When BaAgP (space group P$\bar{6}$m2) is calculated with PET-OMAD-S (machine-learned potential), the entropy at 298.15 K is 124.35 J/(mol K).
When anti-Ruddlesden–Popper Ca$_{4}$As$_{2}$O is calculated with DFT-PBEsol, the entropy at 298.15 K is 228.76 J/(mol K).